{"formula": "tetragonal intermetallic CrPd12Cu3", "sg": "P4/mmm", "xc": "r²SCAN", "E_hull [meV per atom]": 6, "E_coh [eV/atom]": 4.11, "DOS(EF) [per eV per atom]": 1.15, "band value of the electronic specific heat coefficient [mJ/(mol K²)]": 43.4, "volumetric mass density [g/cm3]": 11.05}